DFT results

According to r²SCAN, Zn8NbZr2Hf (No. 160) has a product of resistivity and electron mean free path along the least favourable axis of 47.9 ×10⁻¹⁶ Ω m².

At the r²SCAN level, Ti3AgS6 (No. 148) shows a product of resistivity and electron mean free path along the least favourable axis of 104 ×10⁻¹⁶ Ω m².